Computed values

Crystal	Symmetry	Case	Method	Remark	Result	observed
Zr2FeIn3	P63/mmc	-	r²SCAN	not the ground state	calculated VBM–CBM gap 0.0 eV	-
TiCoIrAl	F-43m	-	r²SCAN	-	maximum spin moment within an atomic sphere 1.42 Bohr magnetons	-
monoclinic SrInSi	C2/m	-	r²SCAN	-	Sr 4d projected DOS at the Fermi level (states/eV per Sr atom) 0.37; In 5s projected DOS at the Fermi level (states/eV per In atom) 0.050; In 5p projected DOS at the Fermi level (states/eV per In atom) 0.31; Si 3p projected DOS at the Fermi level (states/eV per Si atom) 0.20	-
hexagonal LiSrP (0001)	P6_3/mmc	terminated by half a plane of Sr over LiP, from the bulk band edges	HSE06	The ionisation energy lies outside the usual range, so it may be wrong	surface EA -0.3 eV	-
Mg2MnO4	Cmmm	-	r2SCAN+U	-	root mean square displacement (RMSD) of Mg along the crystallographic a axis at 298 K 0.072 Å; rms vibrational amplitude of Mg in the b direction at 298 K 0.076 Å; r.m.s. amplitude of thermal vibration of Mg along the c-axis at T = 298 K 0.063 Å; root mean square displacement (RMSD) of Mn along the crystallographic a axis at 298 K 0.059 Å; rms vibrational amplitude of Mn in the b direction at 298 K 0.051 Å; r.m.s. amplitude of thermal vibration of Mn along the c-axis at T = 298 K 0.048 Å	-
Fm-3m Co2MnSi(110) on Fm-3m BaO(100)	-	-	r2SCAN+rVV10	-	minimum atom–atom distance between film and substrate 1.86 Å; potential step due to the interface dipole 2.84 eV	-
orthorhombic Au6Ag2Ge (010)	Cmmm	7.0 Å thin film	HISS	-	mean density of states in a window of roughly ±0.2 eV centred on EF 0.314 states/eV per atom	-
monoclinic Sr2TmTaO6	P2_1/c	-	r²SCAN	-	per-axis rms displacement of Sr atoms from equilibrium at 0 K 0.041 Å; per-axis rms displacement of Tm atoms from equilibrium at 0 K 0.028 Å; per-axis rms displacement of Ta atoms from equilibrium at 0 K 0.026 Å; per-axis rms displacement of O atoms from equilibrium at 0 K 0.059 Å	-
monoclinic Ba2ZnInN	P2_1/m	-	r2SCAN+rVV10	-	bare plasma frequency ωpl 2.55 eV; square root of the mean-square Fermi velocity 3.98 ×10⁵ m/s; product of electrical resistivity ρ and carrier mean free path λ 34.7 ×10⁻¹⁶ Ω m²; ħω_p,min 1.23 eV; largest principal plasma frequency 3.90 eV; ρλ product along the best axis 17.2 ×10⁻¹⁶ Ω m²	-
monoclinic Ca2InRuO6	C2/m	-	r²SCAN	-	C44 75.5 GPa; C55 78.6 GPa; C66 36.7 GPa; C15 -1.7 GPa; C25 -16.1 GPa; C35 -20.7 GPa	-
tetragonal TaTi5Fe2	P-4m2	-	vdW-DF-cx	doubtful: it includes the strain energy of another functional's geometry	ΔEf -0.1 eV atom⁻¹	-
Ru2O5	C2/m	-	r²SCAN	-	K/G 2.19; compressional wave velocity 6.13 km s⁻¹; vt 3.27 km s⁻¹; average speed of sound 3.65 km s⁻¹; Debye temperature θD 469 K; minimum lattice thermal conductivity 1.3 W/mK	-
Ti3RhPt2	P4/mmm	-	TM	-	ΔEf -0.8 eV atom⁻¹	-
triclinic C12H14N2O5	P-1	-	r2SCAN+rVV10	-	ΔEf -0.3 eV atom⁻¹	-
rhombohedral Mg2CdPuO6	R3	-	r2SCAN+U	-	O 2p electron count per atom (filled states) 4.9; VBM-referenced center of mass of the occupied O 2p partial DOS -2.59 eV	-
Tl2B2Se7	C2/c	-	r2SCAN+rVV10 shifted to the HSE06 gap	-	calculated E_onset − Eg 0.17 eV; threshold energy for direct absorption of 10 per micrometer 2.74 eV; direct optical absorption coefficient α at λ = 589 nm 0.043 per μm; ideal solar cell efficiency η (thickness L = 0.5 μm, direct absorption) 16.9 %	-
tetragonal Ti6CON	P4_2nm	-	r²SCAN	-	ρλ along the worst axis 25.3 ×10⁻¹⁶ Ω m²	-
tetragonal Ba5Sn3	I4/mcm	-	r²SCAN	-	K0 23 GPa	-
tetragonal Rh2PdSn	I4/mmm	-	r²SCAN	-	Rh 4d projected DOS at the Fermi level (states/eV per Rh atom) 1.57; Pd 4d projected DOS at the Fermi level (states/eV per Pd atom) 1.22; Sn 5s projected DOS at the Fermi level (states/eV per Sn atom) 0.038; Sn 5p projected DOS at the Fermi level (states/eV per Sn atom) 0.20	-
orthorhombic BaSmCuS3	Cmcm	-	r2SCANh	-	static relative permittivity 14	-
orthorhombic Ta2NbRu3	Pmma	-	r²SCAN	-	ρλ along the worst axis 33.3 ×10⁻¹⁶ Ω m²	-
orthorhombic NaBaLaSiO5	Ima2	-	r²SCAN	-	elastic shear modulus 44 GPa; E 112 GPa	-
cubic IrPtSi	F-43m	-	PET-OMAD-S (machine-learned potential)	-	VRH shear modulus G 87.55 GPa; polycrystalline Young's modulus (Hill) 234.5 GPa; second-order elastic constant C11 444.2 GPa; second-order elastic constant C12 142.7 GPa; second-order elastic constant C44 59.87 GPa; Poisson's ratio νH in the Hill approximation 0.339	-
rock-salt MgS	-	-	HSEsol	-	static relative permittivity 14	static permittivity 11 (rock salt)